Calculated properties

Ra2GdBiO6 (space group R-3) | r2SCAN | calculated bandgap 2.45 eV